DFT results

In the lab, Ti3Pt (Pm-3n) shows a = 5.032 Å (A15). According to GGA-PBEsol, Ti3Pt [Pm-3n] has a unit-cell parameter a of 4.981 angstrom, a theoretical density of 9.099 g/cm³ and a ⟨dNN⟩ of 2.564 angstrom.
According to rSCAN, hexagonal MoAl2 [P6/mmm] has a DOS near EF (about ±0.2 eV) of 0.559 states/eV per atom.
According to r²SCAN, tetragonal uranium oxyselenide (UOSe) [P4/nmm] has a magnetization of 0.43 T, a Fermi-level spin polarization magnitude of 100 % and an E(lowest non-FM order) − E(FM) of 5.9 meV per magnetic atom.
According to r²SCAN, Zr6AgAu [Pm-3] has a calculated energy band gap of 0.00 eV.
At the WC level, rock-salt CaS [Fm-3m] shows an electron band mass of 0.40 m_0.
At the LDA level, tetragonal BaPd2P2 [I4/mmm] shows a lowest ω_opt(Γ) (< 0 if imaginary) of 57.67 cm-1.
According to GGA-PBE, rhombohedral Ca2VCl6 [R-3] has a volume of 30.0 Å^3/atom.
According to r²SCAN, tetragonal KAu4In4 [I422] has a net spin moment of 0.00 μB per atom.
At the r²SCAN level, rhombohedral Sr4Hg3O7 [R-3m] shows a modulus of elasticity in shear of 14 GPa and a Young modulus of 40 GPa.
According to VASP (PBEsol with hybrid band edges), aluminum-doped germanium with a dopant concentration of 10^18.1 cm⁻³, grown at 650 °C under a hydrogen partial pressure of 10^−1 bar and subsequently annealed at 300 °C (remark: in holes, at the solubility limit) has a doping limit in cm⁻³ (log10) of 20.16.
At the r²SCAN level, AgCrSe2 [R3m] shows a highest hole effective mass in any crystal direction of 1.22 m_0, a splitting between the top two valence bands at the VBM of 0.00 eV, a minimum energy separation to the next conduction band for states near the CBM of 0.81 eV and a smallest separation ΔE_min to the next band for near-edge hole states of 0.00 eV.
At the r2SCAN+U level, rhombohedral sodium hexafluoroferrate(III) (Na3FeF6) [R3] (remark: the magnetic order is undecided) shows a net spin moment of 0.00 μB per atom.
At the rev-vdW-DF2 level, rock salt barium selenide [Fm-3m] (uniaxially strained by -2% along [111]) shows an E_strained − E_unstrained of 1.935 meV atom⁻¹ and a tension-positive uniaxial stress of -0.815 GPa.
According to r2SCAN+rVV10, austinite (calcium zinc arsenate hydroxide) has a net spin moment of 0.00 μB per atom.
According to PBE0@PBE, orthorhombic SrAl2HfO6 [Imm2] has a calculated energy band gap of 6.66 eV.
At the r²SCAN level, tetragonal Li2AgGa3 [I4_1/amd] shows a calculated energy band gap of 0.00 eV.
According to r2SCAN+rVV10, tetragonal KBr2 [I4/mmm] has a volume of 34.7 Å^3/atom.
According to r²SCAN, EuMg2Si2 [P4/mmm] has a highest magnetic moment on any atom of 6.77 μ_B, a magnetization of 0.00 T, a Fermi-level spin polarization magnitude of 0.0 % and an E(lowest non-FM order) − E(FM) of -4 meV per magnetic atom.
According to VASP (PBEsol with hybrid band edges), WS2 incorporating 20% MoS2 and 10^16.8 tantalum atoms per cm³, grown at 800 °C with anion share 1 under a hydrogen pressure of 10^−4 bar and subsequently heat-treated at 675 °C (remark: hydrogen from H2 or its compound with the anion, whichever gives it the lower chemical potential) has a log10 of the hole concentration in cm⁻³ of 16.09 and a dopant chemical potential relative to saturation of -1.19 eV.
At the r²SCAN level, tetragonal BaSrHg [I4mm] shows a volume of 42.0 Å^3/atom.
According to r2SCAN+rVV10, orthorhombic ThCl2F2 [Immm] has a formation enthalpy of -3.51 eV/atom.
At the r2SCAN with independent particles and rev-vdW-DF2's gap, where absorption reaches 1 per μm level, trigonal InGa2AlSe4 [P3m1] shows an E(α = 1 μm⁻¹) of 1.32 eV.
At the r²SCAN level, orthorhombic Sc2TaMoC4 [Imma] shows a volume of 11.4 Å^3/atom.
At the GGA-PBEsol level, cubic sodium hexafluoroantimonate(V) (NaSbF6) [Fm-3m] (remark: without LO-TO splitting) shows a highest Γ-point phonon frequency of 649 cm-1.
At the PET-OMat-S (machine-learned potential) level, cubic ordered Al0.25In0.75P [P-43m] shows a lowest ω_opt(Γ) (< 0 if imaginary) of 64.18 cm-1.
According to r2SCAN+rVV10, orthorhombic NaLiZnCl4 [Pna2_1] has a net spin moment of 0.00 μB per atom.
According to GGA-PBE, Pt2MnGa [I4/mmm] has a highest magnetic moment on any atom of 3.74 μ_B, a magnetization of 0.00 T, a Fermi-level spin polarization magnitude of 0.0 % and an E(lowest non-FM order) − E(FM) of -27 meV per magnetic atom.
At the PET-OMat-S (machine-learned potential) level, trigonal B2NP [P3m1] (biaxially strained by +0.75% in the (0001) plane) shows a volume of 8.9 Å^3/atom.
According to r2SCAN+rVV10, TlV3O6(SeO3)2 [P63] has a modulus of elasticity in shear of 26 GPa and a Young modulus of 66 GPa.
At the LDA level, orthorhombic CdHgZnS3 [Imm2] shows an electron band mass of 0.08 m_0.
According to r2SCAN+rVV10, orthorhombic CsFeSnSe3 [Fmmm] has a theoretical density of 4.95 g/cm³, a formation energy ΔEcp relative to the most competing phases of 49 meV atom⁻¹ and a cohesive energy of 3.64 eV/atom.
Measurements on RbF (NaCl structure, Fm-3m) at ambient pressure find a band gap of 10.3 eV. According to HSE06@PBE, B1 rubidium fluoride (at 1 GPa) has a calculated min. direct gap of 8.148 eV.